First-principles data

| crystal | symmetry | case | expt. | functional | result |
|---|---|---|---|---|---|
| chalcopyrite copper gallium diselenide | I-42d, #122 | +1.5% equibiaxial strain in (110) | - | DFT-PBEsol | lowest q = 0 optical phonon frequency ν_opt (minus sign if imaginary) 65.04 cm^-1 |
| AsNO | Cc, #9 | in the unit cell of PNO | - | DFT-PBEsol | lowest q = 0 optical phonon frequency ν_opt (minus sign if imaginary) 213.2 cm^-1 |
| Ca3NbN3 | Cmcm, #63 | - | - | DFT (r2SCAN) | lowest q = 0 optical phonon frequency ν_opt (minus sign if imaginary) 36.93 cm^-1 |
| Y2IrPd3 | R-3m, #166 | - | - | PET-OMat-S (machine-learned potential) | lowest q = 0 optical phonon frequency ν_opt (minus sign if imaginary) 16.31 cm^-1 |
| aluminum monotelluride | P-3m1, #164 | - | - | DFT (LDA) | lowest q = 0 optical phonon frequency ν_opt (minus sign if imaginary) 47.93 cm^-1 |
| MgCd2Se3 | Cmc2_1, #36 | -1% equibiaxial strain in (001) | - | DFT-PBEsol | lowest q = 0 optical phonon frequency ν_opt (minus sign if imaginary) 35.30 cm^-1 |
| VWSe3Te | P3m1, #156 | in the unit cell of NbWSe3Te | - | rVV10 | lowest q = 0 optical phonon frequency ν_opt (minus sign if imaginary) 17.65 cm^-1 |
| CdHgZn2Se4 | P-42m | - | - | hybrid DFT (HSE06) | lowest q = 0 optical phonon frequency ν_opt (minus sign if imaginary) 35.18 cm^-1 |
| TaPd2 | Cmcm, #63 | -0.8% equibiaxial strain in (001) | - | hybrid DFT (HSE06) | lowest q = 0 optical phonon frequency ν_opt (minus sign if imaginary) 126.2 cm^-1 |
| Cs2Al2As2S | C2/m, #12 | - | - | DFT (r2SCAN) | lowest q = 0 optical phonon frequency ν_opt (minus sign if imaginary) 50.48 cm^-1; ε∞ (isotropic average) 5.539; polarization-averaged long-wavelength refractive index 2.353 |
| chlorine trifluoride | Cmc2_1, #36 | - | - | rVV10 | lowest q = 0 optical phonon frequency ν_opt (minus sign if imaginary) 60.65 cm^-1 |
| TaW6Al | P4/mmm, #123 | - | - | MACE-MPA-0 (machine-learned potential) | lowest q = 0 optical phonon frequency ν_opt (minus sign if imaginary) 106.1 cm^-1 |
| Mg10N4SeS3 | P1, #1 | - | - | DFT-PBEsol | lowest q = 0 optical phonon frequency ν_opt (minus sign if imaginary) 89.71 cm^-1 |
| CuGeSbTe | R3m, #160 | - | - | DFT (LDA) | lowest q = 0 optical phonon frequency ν_opt (minus sign if imaginary) 41.22 cm^-1 |
| LuAl2Si2 | P-3m1 | -0.8% biaxial strain in the (0001) plane | - | hybrid DFT (HSE06) | lowest q = 0 optical phonon frequency ν_opt (minus sign if imaginary) 155.8 cm^-1 |
| CSi3 | P-6m2 | +1.5% biaxial strain in the (0001) plane | - | DFT-PBEsol | lowest q = 0 optical phonon frequency ν_opt (minus sign if imaginary) 73.97 cm^-1 |
| CaRu2GeAs | I4mm, #107 | +1% equibiaxial strain in (100) | - | DFT-PBEsol | lowest q = 0 optical phonon frequency ν_opt (minus sign if imaginary) 137.8 cm^-1 |
| Y3Hg2Ga | P4/mmm, #123 | in the unit cell of Y3Au2Ga | - | PET-OMat-S (machine-learned potential) | lowest q = 0 optical phonon frequency ν_opt (minus sign if imaginary) 56.24 cm^-1 |
| HfFeIrIn | F-43m, #216 | - | - | PET-MAD-S 1.6 (machine-learned potential) | lowest q = 0 optical phonon frequency ν_opt (minus sign if imaginary) 162.2 cm^-1 |
| ordered MoSe0.5Te1.5 | Pm, #6 | - | - | HSE06+D3(BJ) | lowest q = 0 optical phonon frequency ν_opt (minus sign if imaginary) 108.5 cm^-1 |
| MgCdHg2S4 | I-42m, #121 | - | - | hybrid DFT (HSE06) | lowest q = 0 optical phonon frequency ν_opt (minus sign if imaginary) 32.45 cm^-1 |
| Na3WO3F3 | R3, #146 | +1.2% strain applied along the [0001] axis | - | DFT-PBEsol | lowest q = 0 optical phonon frequency ν_opt (minus sign if imaginary) 124.2 cm^-1; ε∞ (isotropic average) 2.480; polarization-averaged long-wavelength refractive index 1.575; linear birefringence (e-ray index minus o-ray index) -0.083 |
| SrCuBiTe3 | P2_1/m, #11 | - | - | DFT-PBEsol | lowest q = 0 optical phonon frequency ν_opt (minus sign if imaginary) 27.90 cm^-1 |
| ScWRu | Imma, #74 | - | - | MACE-MPA-0 (machine-learned potential) | lowest q = 0 optical phonon frequency ν_opt (minus sign if imaginary) 85.94 cm^-1 |
| CsCl-type potassium hydride | - | -2.4% equibiaxial strain in (001) | - | hybrid DFT (HSE06) | lowest q = 0 optical phonon frequency ν_opt (minus sign if imaginary) 440.6 cm^-1 |
| germanium monosulfide | Pmn2_1, #31 | - | - | rVV10 | lowest q = 0 optical phonon frequency ν_opt (minus sign if imaginary) 72.98 cm^-1 |
| Ruddlesden-Popper Ba2ZrO4 | - | - | - | DFT-PBEsol | lowest q = 0 optical phonon frequency ν_opt (minus sign if imaginary) 78.03 cm^-1; ε∞ (isotropic average) 4.563; polarization-averaged long-wavelength refractive index 2.136; linear birefringence (e-ray index minus o-ray index) 0.037 |
| TlHCl | I4/mmm, #139 | - | - | PET-MAD-S 1.6 (machine-learned potential) | lowest q = 0 optical phonon frequency ν_opt (minus sign if imaginary) 26.11 cm^-1 |
| scheelite strontium tungstate | - | -0.8% strain applied along the [110] axis | unstrained SrWO4 (scheelite, I41/a): refractive index 1.8765 (single crystal, at 808 nm, in the basal plane, minimum deviation prism) | DFT-PBEsol | lowest q = 0 optical phonon frequency ν_opt (minus sign if imaginary) 67.80 cm^-1; ε∞ (isotropic average) 3.632; polarization-averaged long-wavelength refractive index 1.906 |
| Pt4AlGa3Ge4 | P-43m, #215 | +1% strain applied along the [001] axis | - | DFT (r2SCAN) | lowest q = 0 optical phonon frequency ν_opt (minus sign if imaginary) 81.94 cm^-1 |
| Na3In2GaO6 | C2/m, #12 | in the unit cell of Ag3In2GaO6 | - | DFT (r2SCAN) | lowest q = 0 optical phonon frequency ν_opt (minus sign if imaginary) -142.8 cm^-1 |
| Zr2Sn2PtS10 | P-3m1 | - | - | PET-OMat-S+D3(BJ) (machine-learned potential) | lowest q = 0 optical phonon frequency ν_opt (minus sign if imaginary) 17.27 cm^-1 |